Calculated properties

Si(001)/TiN(001) heterointerface with Se atoms occupying Si sites (0.67×10¹⁴ per cm²) was studied in r2SCAN (remark: an idealized interface; this method failed its lab check), where its segregation energy (from the interior of Si) equals -2.73 eV and its shift of the electron barrier (doped less clean) equals 0.02 eV.